Calculated properties

According to r2SCAN, Y2AgIn3 (space group Fmmm) has a maximum ρλ over the transport axes of 22.5 ×10⁻¹⁶ Ω m² and a current spin polarization of 11 %.